According to HSE06, Cd2P2Se6 (R-3) has a theoretical smallest valence-to-conduction band separation at the same k-point of 2.43 eV.
According to HSE06, Cs4P2PdSe8 (P21/c) has a theoretical smallest valence-to-conduction band separation at the same k-point of 2.38 eV and a theoretical band gap with SOC of 2.32 eV.
According to HSE06, SmHCl2 (R3m) (remark: 4f levels left out) has a theoretical smallest valence-to-conduction band separation at the same k-point of 5.32 eV.
At the HSE06 level, Ra2ThO4 (Pbam) shows a theoretical smallest valence-to-conduction band separation at the same k-point of 4.30 eV, a theoretical band gap with SOC of 3.93 eV and a theoretical lowest direct energy gap with spin–orbit effects of 4.05 eV.